DFT results

When Ta₅Cr₄Al intermetallic (space group #123) is calculated with r2SCAN meta-GGA, the mean Bader basin volume (Ta) is 16.8 Å³, the mean Bader basin volume (Cr) is 13.4 Å³ and the mean Bader basin volume (Al) is 13.8 Å³.
When BaSiSe₃ (space group #14) is calculated with r2SCAN+rVV10 shifted to the HSE06 gap, the onset of direct absorption at 1 per μm is 3.32 eV, the calculated onset above band gap is 0.11 eV, the onset of direct absorption at 10 per μm is 3.86 eV, the direct absorption at 589 nm is 0.00 per μm and the efficiency of an ideal solar cell 0.5 μm thick by direct absorption is 2.0 %.
We ran r2SCAN meta-GGA on CaLa2PdO6 (space group P21/c) (at 300 K) and found that its frequency below which heat is carried (50%) is 49 cm-1 and its frequency below which heat is carried (90%) is 149 cm-1.
We ran r2SCAN meta-GGA on Pt₂Au intermetallic (space group #164) and found that its resistivity times mean free path along worst axis is 8.09 ×10⁻¹⁶ Ω m².
We ran r2SCAN meta-GGA on MgZn10Ga2 (space group Fmmm) and found that its absorption of a small sphere in water (400 to 700 nm) is 5.0 μm²/μm³ and its absorption of a small sphere in water (700 to 1350 nm) is 1.3 μm²/μm³.
When Sr₈Bi₃AsI₄ (space group #166) is calculated with r2SCAN+rVV10, the energy above hull is 20 meV/atom, the cohesive energy is 3.52 eV/atom, the density is 5.07 g/cm³ and the formation energy with spin-orbit coupling is -1.503 eV/atom.
When a MgI₂/BiClTe van der Waals heterostructure is calculated with r2SCAN+rVV10 with HSE06 band edges (remark: this method failed a lab check: barrier for holes), the hole barrier from the lower sheet into the upper is 0.809 eV.
We ran r2SCAN meta-GGA on Ba₂Ag₃Zn₄In intermetallic (space group #115) and found that its bulk modulus is 49 GPa.
When TiTa (space group P4/nmm) is calculated with r2SCAN meta-GGA, the colour CIELAB (L*) is 73, the colour CIELAB (a*) is 7, the colour CIELAB (b*) is 3 and the colour CIELAB (C*) is 7.
When the (001) surface of Mo3Zn2N (space group P4132) (8.4 Å film) is calculated with r2SCAN meta-GGA, the work function is 4.31 eV.
We ran r2SCAN0 on yavapaiite-type BaGe(PO₄)₂ and found that its calculated least direct gap is 8.14 eV, its density is 4.30 g/cm³ and its energy above competing phases is -44 meV/atom.
We ran r2SCAN meta-GGA on Mg₃IrPd₂In₃ intermetallic (space group #189) and found that its permittivity at 633 nm (ε1) is -9.7 and its permittivity at 633 nm (ε2) is 14.